Simulation summary

| Compound | Space group | Method | Result |
|---|---|---|---|
| beta-HfB2O5 | - | DFT-PBE | C33 422 GPa; C44 145 GPa; C66 119 GPa |
| ZrTiSn2Se2 | P4mm, tetragonal | DFT-PBEsol | C33 217.2 GPa; C44 24.68 GPa; ν_VRH 0.308 |